DFT results

When LiScRhGe in F-43m is calculated with PBEsol, the net moment is 0.00 μB/formula unit.

We ran r2SCAN on SrSO4 (strontium sulfate) in Cmcm and found that its magnetic moment per formula unit is 0.00 μB.

When NaTiO2 in R-3m is calculated with PW91 (remark: other calculations of this phase find no net moment), the total moment μ_tot is 0.57 μB per formula unit.

When MgZnSc6Ti8N16 in Pmm2 is calculated with r2SCAN, the total spin moment is 0.00 μB per formula unit.